Calculated properties

Task: estimate the HSE06 hybrid DFT result for ordered AgIn0.5Ga0.5Te2 (space group I-4) (remark: doubtful: it includes the strain energy of another functional's geometry).
Answer: mixing enthalpy with respect to I-42d AgInTe2 and I-42d AgGaTe2 0.969 meV atom⁻¹